Task: estimate the DFT-PBEsol result for In<sub>4</sub>LaBa<sub>3</sub> (space group No. 123).
Answer: conventional cell volume (8 atoms) 277.0 Å³